Calculated properties

Task: estimate the DFT-HSE06 result for tetragonal CsClF (I4/mmm).
Answer: calculated band gap 4.97 eV

In the lab, ZrO2 (phase not stated) shows a static permittivity of 25 (approximate value).
Task: estimate the DFT-r2SCAN result for cotunnite-type ZrO2.
Answer: static permittivity 27.9

Q: What does r²SCAN+rVV10 give for rhombohedral Li2F (R-3m)?
A: The volume is 11.7 Å³ per atom.

Task: estimate the r²SCAN+rVV10 result for monoclinic ReCrCa2O6 (P2_1/c).
Answer: density 6.20 g/cm³, energy above competing phases -28 meV/atom, cohesive energy 5.98 eV/atom and states at Fermi level 0.17 per eV per atom

Q: What does DFT-PBEsol give for trigonal Cu11Mg4Ba2 (P-3m1)?
A: The volume is 19.9 Å³ per atom.

Q: What does DFT-HSE06 give for orthorhombic Lu2Te3 (Fddd)?
A: The calculated least direct gap is 1.24 eV.

Q: What does DFT-r2SCAN give for rhombohedral PbSiF6 (R-3m)?
A: The net moment is 0.00 μB per atom.

Q: What does RPBE give for cubic ReO3 (remark: without LO-TO splitting)?
A: The top optical phonon is 667 cm⁻¹.

Task: estimate the DFT-r2SCAN result for hexagonal MoZnN2 (P6_3mc).
Answer: density 7.49 g/cm³, energy above competing phases 8 meV/atom and cohesive energy 4.60 eV/atom

Task: estimate the r²SCAN+rVV10 result for KBaBiO4 (I4mm).
Answer: energy of formation -1.90 eV per atom

Task: estimate the DFT-r2SCAN result for tetragonal MoCs2Se4 (I4_1/a).
Answer: density 2.83 g/cm³, energy above competing phases 60 meV/atom and cohesive energy 3.44 eV/atom

Task: estimate the PET-OMat-S (machine-learned potential) result for tetragonal AlInP2 (P-4m2) (under uniaxial strain of +1.6% in the [110] direction).
Answer: energy relative to the unstrained cell 1.390 meV/atom and uniaxial stress, positive in tension 1.185 GPa